## F-43m GaP(110) on Pmc21 AlInN2(100) [wurtzite (11-20)]
r2SCAN+rVV10 with HSE06 band edges results
valence band offset ΔEv (positive if lower in AlInN₂): 0.641 eV
conduction band offset ΔEc (positive if lower in AlInN₂): 0.339 eV

## Fm3̄m NaBr(100) deposited on P4̄m2 InGaP₂(100) [zincblende (110)]
r2SCAN+rVV10 with HSE06 band edges results
valence band offset ΔEv (positive if lower in InGaP₂): -2.00 eV
conduction band offset ΔEc (positive if lower in InGaP₂): 1.56 eV

## Pnma YF3(010) on I4/mmm Ba2SnO4(001)
r2SCAN+rVV10 with HSE06 band edges results
valence band offset ΔEv (positive if lower in Ba₂SnO₄): -5.98 eV
conduction band offset ΔEc (positive if lower in Ba₂SnO₄): -0.0832 eV

## P41212 TeO2(100) on C2/c Al2Ge2O7(100)
r2SCAN+rVV10 with HSE06 band edges results
valence band offset ΔEv (positive if lower in Al₂Ge₂O₇): 0.77 eV
conduction band offset ΔEc (positive if lower in Al₂Ge₂O₇): -0.76 eV

## Fd3̄m MgAl₂O₄(100) deposited on F4̄3m GaAs(100), fit 2
r2SCAN+rVV10 with HSE06 band edges results
valence band offset ΔEv (positive if lower in GaAs): -3.75 eV
conduction band offset ΔEc (positive if lower in GaAs): 2.21 eV

## F4̄3m GaP(110) deposited on Fm3̄m LaN(100)
r2SCAN+rVV10 with HSE06 band edges results
valence band offset ΔEv (positive if lower in LaN): -0.0213 eV
conduction band offset ΔEc (positive if lower in LaN): 1.55 eV

## P42/mnm MnF2(101) on I-42m Zr3GeO8(101), fit 2
r2SCAN+rVV10 with HSE06 band edges results
valence band offset ΔEv (positive if lower in Zr₃GeO₈): 0.636 eV
conduction band offset ΔEc (positive if lower in Zr₃GeO₈): -0.262 eV

## I4̄2d CdSnAs₂(110) deposited on F4̄3m CdSe(110)
r2SCAN+rVV10 with dielectric-dependent hybrid r2SCAN band edges results
remark: not checked against measurements
valence band offset ΔEv (positive if lower in CdSe): 1.03 eV
conduction band offset ΔEc (positive if lower in CdSe): -0.54 eV

## F4̄3m ZnS(110) deposited on P31c Si₃N₄(101̄0)
r2SCAN+rVV10 with HSE06 band edges results
valence band offset ΔEv (positive if lower in Si₃N₄): 0.572 eV
conduction band offset ΔEc (positive if lower in Si₃N₄): -2.17 eV

## Fdd2 Sr₃As₄(110) deposited on Fm3̄m KF(100)
r2SCAN+rVV10 with HSE06 band edges results
valence band offset ΔEv (positive if lower in KF): 5.75 eV
conduction band offset ΔEc (positive if lower in KF): -1.52 eV

## Pnma LaCrO₃(100) deposited on F4̄3m ZnSe(110)
r2SCAN+rVV10 with HSE06 band edges results
valence band offset ΔEv (positive if lower in ZnSe): -1.50 eV
conduction band offset ΔEc (positive if lower in ZnSe): 0.567 eV

## I4̄2d ZnGeAs₂(110) deposited on I4̄2d MgSiAs₂(110)
r2SCAN+rVV10 results
remark: not checked against measurements
valence band offset ΔEv (positive if lower in MgSiAs₂): 0.65 eV
conduction band offset ΔEc (positive if lower in MgSiAs₂): -0.20 eV

## Fddd Sc₂Se₃(001) deposited on P4/nmm BiOF(001)
r2SCAN+rVV10 with HSE06 band edges results
valence band offset ΔEv (positive if lower in BiOF): 3.46 eV
conduction band offset ΔEc (positive if lower in BiOF): 0.504 eV

## I4/mmm Ba3In2O6(001) on I4/mmm Ba2ZnN2(001)
r2SCAN+rVV10 with HSE06 band edges results
valence band offset ΔEv (positive if lower in Ba₂ZnN₂): -1.62 eV
conduction band offset ΔEc (positive if lower in Ba₂ZnN₂): -0.690 eV

## I4̄2d AgInTe₂(110) deposited on P4̄m2 CdZnTe₂(112) [zincblende (110)], fit 2
r2SCAN+rVV10 with HSE06 band edges results
remark: not checked against measurements
valence band offset ΔEv (positive if lower in CdZnTe₂): 0.19 eV
conduction band offset ΔEc (positive if lower in CdZnTe₂): -0.54 eV

## Ibam Na₃AgO₂(112) deposited on Fd3̄m Ge(110)
r2SCAN+rVV10 with HSE06 band edges results
valence band offset ΔEv (positive if lower in Ge): -0.894 eV
conduction band offset ΔEc (positive if lower in Ge): 0.729 eV